Calculated properties

SnNiNb (F4̄3m), neutral Nb vacancy (V_Nb), 24-atom simulation cell by r2SCAN → mean radial displacement of the defect's first coordination shell (positive outward) 0.121 Å, maximum displacement of a host atom from its unrelaxed position 0.122 Å
ZnCuNiY (R3m), uniaxial strain ∥ [112̄0]: +2%, transverse dimensions constant by PBEsol → calculated E_gap 0.00 eV
InN (F-43m), Zn on In's site by r2SCAN with HSE06 band edges → (0/-1) level relative to the valence band maximum 0.20 eV, (0/-1) level's depth below the conduction band minimum 0.27 eV
Nb₂O₅ (C2) by r2SCAN → hole eff. mass (6° from bc-plane normal) 0.52 m_e, effective hole mass along a direction tilted 6° from the c axis 2.3 m_e, hole effective mass along b 4.4 m_e
AgPtIr (P4/nmm), 193Ir nuclear gamma resonance (NGR) spectrum by r2SCAN → iridium isomer shift referenced to metallic iridium -0.13 mm/s
Mo₃Se₂S₄ (P3m1) by r2SCAN → powder SHG coefficient 4.54 pm/V, largest nonlinear optical coefficient d with fundamental and second harmonic polarised in the same direction 8.39 pm/V, Miller's rule coefficient Δ 0.004 pm/V
UHTeI (R3m) by HSE06 → calculated minimum direct band gap 1.90 eV
Pt5Ag2Zn (I4/mmm) by r2SCAN → elastic shear modulus 56.1 GPa, modulus of elasticity in tension 154 GPa, Poisson's ratio ν 0.37, ρ_calc 16.9 g cm⁻³, B 195 GPa, universal anisotropy index (5G_V/GR + KV/KR − 6) 0.67
DyNaSe₂ (R3̄m), Se self-interstitial (Seᵢ) by HSE06 (remark: further charges may be stable; 4f levels left out) → (+2/0) level relative to the valence band maximum 0.32 eV, (+2/0) level's depth below the conduction band minimum 2.30 eV, (0/-2) level relative to the valence band maximum 2.59 eV, (0/-2) level's depth below the conduction band minimum 0.03 eV
BaSrTeSe (R3m) by r2SCAN → powder SHG coefficient 1.28 pm/V, largest nonlinear optical coefficient d with fundamental and second harmonic polarised in the same direction 1.82 pm/V, Miller's rule coefficient Δ 0.018 pm/V
Li₃Pr₂B₃O₉ (P2₁/c) by r2SCAN (remark: 4f levels left out) → calculated E_gap 5.25 eV
Ag2ZnSnTe4 (I-4), Ag on Zn's site, in the growth that favours it most by r2SCAN+rVV10 with HSE06 band edges → E_f(q = 0, EF = E_VBM) 0.56 eV, E_f(q = -1, EF = E_VBM) 0.65 eV
Zn5Se4S (P3m1) by r2SCAN → static εr 9.2
antiperovskite Mg₃NAs (Pm3̄m) by DSH → calculated E_gap 2.35 eV
Ac₂PmCs₃Te₆ (C2/m) by r2SCAN+rVV10 (remark: 4f levels left out) → calculated E_gap 1.93 eV
Bi₄Ba₆O (P4/mnc) by r2SCAN+rVV10 → average net Bader charge per Ba atom 1.25 e, average net Bader charge per Bi atom -1.53 e, average net Bader charge per O atom -1.43 e
PaPb₂Rb₃O₆ (P3̄m1) by r2SCAN → principal component of the electric field gradient at the lead site -38.4 ×10²¹ V/m², η of the EFG at Pb 0.00, principal component of the electric field gradient at the protactinium site -5.60 ×10²¹ V/m², η of the EFG at Pa 0.00, principal component of the electric field gradient at the oxygen site 5.37 ×10²¹ V/m², η of the EFG at O 0.10
Zr3NiAl2N (Fd-3m) by r2SCAN → n(Zr 4d) per atom summed over filled states 2.9, occupied Zr 4d band center relative to the Fermi level -2.27 eV, n(Ni 3d) per atom summed over filled states 8.8, occupied Ni 3d band center relative to the Fermi level -2.12 eV, n(Al 3p) per atom summed over filled states 2.5, occupied Al 3p band center relative to the Fermi level -2.92 eV
PdPbCsF₆ (Imma) by HSE06 → calculated minimum direct band gap 2.97 eV
Pt₈Ge₂B (C2/m) by r2SCAN → average net Bader charge per Pt atom -0.28 e, average net Bader charge per Ge atom 0.86 e, average net Bader charge per B atom 0.52 e
AlPtMn (P6₃/mmc), u: 3.0, double counting: fixed, bands: pbesol, kelvin: 600 by PBEsol+DMFT at 600 K with U = 3 eV and a fixed double counting → minimum of the magnetic-ion character at the VBM and at the CBM (DMFT, 0 if gapless or if the gap is set by a wide band) 0.00 %
Sc2ZrS5 (C2/m) by r2SCAN → ρ_calc 3.13 g cm⁻³, decomposition energy (negative if stable) 21 meV atom⁻¹
Sn₄Ga₃PdSr₂ (P4̄m2) by r2SCAN → unscreened Drude ħω_p 4.39 eV, minimum unscreened ħω_p over polarizations 1.57 eV, ħω of the lowest plasmon 12.24 eV, plasmonic FOM (−Re ε/Im ε) at 633 nm 0.07, percentage of solar radiation absorbed by an opaque slab 37 %, daylight transmittance of a 10 nm film 21 %
La2GaSe (Cmcm) by r2SCAN+rVV10 → 11 component of the elastic stiffness tensor in Voigt notation 105 GPa, 12 component of the elastic stiffness tensor in Voigt notation 40.1 GPa, 13 component of the elastic stiffness tensor in Voigt notation 54.3 GPa, 22 component of the elastic stiffness tensor in Voigt notation 113 GPa, 23 component of the elastic stiffness tensor in Voigt notation 32.1 GPa, 33 component of the elastic stiffness tensor in Voigt notation 106 GPa